crystal; space group; system; theory; result
NaMoTl2F6; Fm-3m, No. 225; biaxially strained by -1% in the (111) plane; DFT (PBEsol); lowest optical phonon frequency at Γ (imaginary shown as negative) -39.02 cm^-1
ordered Mg0.2Zn0.8O; I-4m2, No. 119; -; DFT (PBEsol); lowest optical phonon frequency at Γ (imaginary shown as negative) 86.31 cm^-1
VCu3; Fm-3m, No. 225; -; hybrid DFT (HSE06); lowest optical phonon frequency at Γ (imaginary shown as negative) 177.1 cm^-1
Ag3NbS2TeSe; Cm, No. 8; biaxially strained by -1% in the (001) plane; DFT (r2SCAN); "lowest optical phonon frequency at Γ (imaginary shown as negative) 38.27 cm^-1; relative permittivity εr (electronic contribution, averaged over directions) 5.524; polarization-averaged long-wavelength refractive index 2.350"
ordered Hg0.2Cd0.8S0.4Te0.6; R3m, No. 160; -; Stillinger-Weber (force field); lowest optical phonon frequency at Γ (imaginary shown as negative) 31.32 cm^-1
In6As5Sb; Pmm2, No. 25; -; PET-OMat-S+D3(BJ) (machine-learned potential); "lowest optical phonon frequency at Γ (imaginary shown as negative) 33.08 cm^-1; isotropic average of the lattice thermal conductivity tensor at room temperature 9.686 W m⁻¹ K⁻¹; Tr(κL)/3 at room temperature with zero isotopic mass variance 9.704 W m⁻¹ K⁻¹"
Hg2AgAlS4; I-42m; -; PET-OMAD-S (machine-learned potential); lowest optical phonon frequency at Γ (imaginary shown as negative) 27.98 cm^-1
Ti8Mo2NiPt; I4/mmm, No. 139; biaxially strained by +1.5% in the (100) plane; EAM (force field); lowest optical phonon frequency at Γ (imaginary shown as negative) 56.03 cm^-1